First-principles data

PET-OMat-S (machine-learned potential) gives the Ti-Ir-Ga compound TiIr2Ga (P4/mmm) a unit-cell volume of 58.86 Å³, a number of atoms in the cell of 4 and a volume per atom of 14.72 Å³.